Simulation summary

Q: What does r²SCAN give for Y4Pd2Zn5 (P2/m)?
A: The imaginary part of the interband dielectric function at 0.5 eV is 112, the imaginary part of the interband dielectric function at 0.75 eV is 59, the imaginary part of the interband dielectric function at 1 eV is 34, the imaginary part of the interband dielectric function at 1.25 eV is 25, the imaginary part of the interband dielectric function at 1.5 eV is 20 and the imaginary part of the interband dielectric function at 2 eV is 13.

Task: estimate the r²SCAN result for ScHf4Zr4 (I4/mmm).
Answer: imaginary part of the interband dielectric function at 0.5 eV 74, imaginary part of the interband dielectric function at 0.75 eV 41, imaginary part of the interband dielectric function at 1 eV 35, imaginary part of the interband dielectric function at 1.25 eV 31, imaginary part of the interband dielectric function at 1.5 eV 23 and imaginary part of the interband dielectric function at 2 eV 15

Q: What does r²SCAN+rVV10 give for Ag5Te2Se2 (C2/m)?
A: The imaginary part of the interband dielectric function at 3 eV is 9.4 and the imaginary part of the interband dielectric function at 5 eV is 8.2.

Q: What does r²SCAN+rVV10 give for Dy4Sb3 (I-43d)?
A: The imaginary part of the interband dielectric function at 3 eV is 12 and the imaginary part of the interband dielectric function at 5 eV is 11.

Task: estimate the r²SCAN result for Ta2Pt9Zn (P4/mmm).
Answer: imaginary part of the interband dielectric function at 0.5 eV 11, imaginary part of the interband dielectric function at 0.75 eV 19, imaginary part of the interband dielectric function at 1 eV 36, imaginary part of the interband dielectric function at 1.25 eV 40, imaginary part of the interband dielectric function at 1.5 eV 35 and imaginary part of the interband dielectric function at 2 eV 33

Q: What does r²SCAN give for Hf4AuSiC2 (P-6m2)?
A: The imaginary part of the interband dielectric function at 0.5 eV is 48, the imaginary part of the interband dielectric function at 0.75 eV is 51, the imaginary part of the interband dielectric function at 1 eV is 47, the imaginary part of the interband dielectric function at 1.25 eV is 32, the imaginary part of the interband dielectric function at 1.5 eV is 17 and the imaginary part of the interband dielectric function at 2 eV is 13.

Task: estimate the r²SCAN result for La5CoAu2 (Pbam).
Answer: imaginary part of the interband dielectric function at 0.5 eV 88, imaginary part of the interband dielectric function at 0.75 eV 50, imaginary part of the interband dielectric function at 1 eV 35, imaginary part of the interband dielectric function at 1.25 eV 30, imaginary part of the interband dielectric function at 1.5 eV 27 and imaginary part of the interband dielectric function at 2 eV 20

Task: estimate the r²SCAN result for PaRuGa2 (P21/m).
Answer: imaginary part of the interband dielectric function at 3 eV 19 and imaginary part of the interband dielectric function at 5 eV 12

Task: estimate the r²SCAN result for TaPd5Cu2 (I4/mmm).
Answer: imaginary part of the interband dielectric function at 3 eV 20 and imaginary part of the interband dielectric function at 5 eV 6.1

Q: What does r²SCAN give for Y4MgRh5 (P4/mmm)?
A: The imaginary part of the interband dielectric function at 3 eV is 8.6 and the imaginary part of the interband dielectric function at 5 eV is 9.2.

Task: estimate the r²SCAN result for HgZnF5 (C2/c).
Answer: imaginary part of the interband dielectric function at 0.5 eV 9.8, imaginary part of the interband dielectric function at 0.75 eV 4.3, imaginary part of the interband dielectric function at 1 eV 2.7, imaginary part of the interband dielectric function at 1.25 eV 2.5, imaginary part of the interband dielectric function at 1.5 eV 2.1 and imaginary part of the interband dielectric function at 2 eV 1.6

Task: estimate the r²SCAN result for BaNi2Bi2 (C2/m).
Answer: imaginary part of the interband dielectric function at 0.5 eV 29, imaginary part of the interband dielectric function at 0.75 eV 29, imaginary part of the interband dielectric function at 1 eV 26, imaginary part of the interband dielectric function at 1.25 eV 20, imaginary part of the interband dielectric function at 1.5 eV 15 and imaginary part of the interband dielectric function at 2 eV 9.3

Task: estimate the r²SCAN result for Ti5MnFe4 (P4/mmm).
Answer: imaginary part of the interband dielectric function at 3 eV 32 and imaginary part of the interband dielectric function at 5 eV 11

Task: estimate the r²SCAN result for La2Pd2Cu15 (R-3m).
Answer: imaginary part of the interband dielectric function at 0.5 eV 143, imaginary part of the interband dielectric function at 0.75 eV 73, imaginary part of the interband dielectric function at 1 eV 44, imaginary part of the interband dielectric function at 1.25 eV 32, imaginary part of the interband dielectric function at 1.5 eV 21 and imaginary part of the interband dielectric function at 2 eV 15

Q: What does r²SCAN+rVV10 give for Bi3Te4 (Cmmm)?
A: The imaginary part of the interband dielectric function at 3 eV is 14 and the imaginary part of the interband dielectric function at 5 eV is 1.6.

Task: estimate the r²SCAN result for Ti5NbSn2 (P-4m2).
Answer: imaginary part of the interband dielectric function at 0.5 eV 66, imaginary part of the interband dielectric function at 0.75 eV 48, imaginary part of the interband dielectric function at 1 eV 39, imaginary part of the interband dielectric function at 1.25 eV 33, imaginary part of the interband dielectric function at 1.5 eV 28 and imaginary part of the interband dielectric function at 2 eV 22

Task: estimate the r²SCAN result for MgPt2AuO6 (Cmmm).
Answer: imaginary part of the interband dielectric function at 3 eV 5.9 and imaginary part of the interband dielectric function at 5 eV 9.3

Task: estimate the r²SCAN result for Y5NiRh4 (P4/mmm).
Answer: imaginary part of the interband dielectric function at 0.5 eV 77, imaginary part of the interband dielectric function at 0.75 eV 44, imaginary part of the interband dielectric function at 1 eV 29, imaginary part of the interband dielectric function at 1.25 eV 18, imaginary part of the interband dielectric function at 1.5 eV 14 and imaginary part of the interband dielectric function at 2 eV 8.6

Q: What does r²SCAN give for CaNi2RhGa4 (R-3m)?
A: The imaginary part of the interband dielectric function at 3 eV is 8.1 and the imaginary part of the interband dielectric function at 5 eV is 8.7.

Task: estimate the r²SCAN result for TbCuAl (P-62m).
Answer: imaginary part of the interband dielectric function at 0.5 eV 46, imaginary part of the interband dielectric function at 0.75 eV 37, imaginary part of the interband dielectric function at 1 eV 33, imaginary part of the interband dielectric function at 1.25 eV 25, imaginary part of the interband dielectric function at 1.5 eV 26 and imaginary part of the interband dielectric function at 2 eV 19

Q: What does r²SCAN+rVV10 give for 1T-tantalum disulfide (P-3m1)?
A: The imaginary part of the interband dielectric function at 0.5 eV is 0.18, the imaginary part of the interband dielectric function at 0.75 eV is 1.1, the imaginary part of the interband dielectric function at 1 eV is 3.7, the imaginary part of the interband dielectric function at 1.25 eV is 9.7, the imaginary part of the interband dielectric function at 1.5 eV is 9.4 and the imaginary part of the interband dielectric function at 2 eV is 7.4.

Task: estimate the r²SCAN+rVV10 result for yttrium bismuthide (P63/mmc).
Answer: imaginary part of the interband dielectric function at 3 eV 12 and imaginary part of the interband dielectric function at 5 eV 12

Task: estimate the r²SCAN result for Y3HfGa12 (P4/mmm).
Answer: imaginary part of the interband dielectric function at 3 eV 15 and imaginary part of the interband dielectric function at 5 eV 7.2

Q: What does r²SCAN give for Au2ZnGa8 (C2/m)?
A: The imaginary part of the interband dielectric function at 0.5 eV is 127, the imaginary part of the interband dielectric function at 0.75 eV is 82, the imaginary part of the interband dielectric function at 1 eV is 62, the imaginary part of the interband dielectric function at 1.25 eV is 54, the imaginary part of the interband dielectric function at 1.5 eV is 46 and the imaginary part of the interband dielectric function at 2 eV is 33.

Q: What does r²SCAN give for Mg6AuIn2 (P-62m)?
A: The imaginary part of the interband dielectric function at 3 eV is 8.5 and the imaginary part of the interband dielectric function at 5 eV is 1.7.

Q: What does r²SCAN give for MoCrGaC (P63mc)?
A: The imaginary part of the interband dielectric function at 3 eV is 17 and the imaginary part of the interband dielectric function at 5 eV is 13.

Q: What does r²SCAN give for TiIrPdAl (I-4m2)?
A: The imaginary part of the interband dielectric function at 0.5 eV is 29, the imaginary part of the interband dielectric function at 0.75 eV is 28, the imaginary part of the interband dielectric function at 1 eV is 26, the imaginary part of the interband dielectric function at 1.25 eV is 31, the imaginary part of the interband dielectric function at 1.5 eV is 33 and the imaginary part of the interband dielectric function at 2 eV is 22.

Task: estimate the r²SCAN+rVV10 result for MgBi3 (Imm2).
Answer: imaginary part of the interband dielectric function at 3 eV 13 and imaginary part of the interband dielectric function at 5 eV 5.4

Q: What does r²SCAN give for HfNbCAs (P63mc)?
A: The imaginary part of the interband dielectric function at 0.5 eV is 56, the imaginary part of the interband dielectric function at 0.75 eV is 44, the imaginary part of the interband dielectric function at 1 eV is 37, the imaginary part of the interband dielectric function at 1.25 eV is 32, the imaginary part of the interband dielectric function at 1.5 eV is 28 and the imaginary part of the interband dielectric function at 2 eV is 17.

Q: What does r²SCAN give for Mg4Au2Ge (R-3m)?
A: The imaginary part of the interband dielectric function at 3 eV is 7.2 and the imaginary part of the interband dielectric function at 5 eV is 3.9.

Task: estimate the r²SCAN result for hexagonal dinickel silicide.
Answer: imaginary part of the interband dielectric function at 3 eV 8.7 and imaginary part of the interband dielectric function at 5 eV 8.0

Task: estimate the r²SCAN result for Ti2TaGe6 (C222).
Answer: imaginary part of the interband dielectric function at 3 eV 20 and imaginary part of the interband dielectric function at 5 eV 17